Formula & Space group & Functional & Result \\
\hline
orthorhombic Hf4CN & No. 65 & r²SCAN & unit cell volume 189.8 Å³; number of atoms in the cell 12 \\
rhombohedral CdBi2PbO6 & No. 146 & LDA & unit-cell volume (hexagonal axes, Z = 3) 440.3 Å³ \\
monoclinic C8H5FO4 & No. 11 & r²SCAN+rVV10 & unit cell volume (36 atoms) 354.6 Å³; volume per atom 9.850 Å³ \\
Ta5Au & C2/m & r²SCAN & cell volume V 214.2 Å³; number of atoms in the cell 12; volume per atom 17.85 Å³ \\
1T-NbSe2 & No. 164 & HSE06+D3(BJ) & unit cell volume (Z = 1) 59.69 Å³ \\
orthorhombic In3NAs2 & No. 44 & LDA & volume of the conventional unit cell 275.4 Å³; number of formula units Z 2 \\
monoclinic KCuH2O2 & No. 5 & MACE-MPA-0+D3(BJ) (machine-learned potential) & conventional cell volume 171.3 Å³; number of atoms in the cell 12 \\
rhombohedral Li3Rh2Bi2 & No. 160 & r²SCAN & unit-cell volume (hexagonal axes, Z = 3) 374.6 Å³; volume per atom 17.84 Å³ \\
tetragonal BaIrN & No. 131 & r²SCAN & conventional cell volume (Z = 2) 124.3 Å³ \\
orthorhombic TlCuSe & No. 63 & r²SCAN+rVV10 & cell volume 309.1 Å³; number of formula units Z 4 \\
L12 TiIr3 & - & HSE06 & unit cell volume 56.38 Å³; number of formula units Z 1; volume per atom 14.09 Å³ \\
monoclinic PbMg4Ti5O16 & No. 8 & r²SCANh & cell volume (52 atoms) 581.9 Å³ \\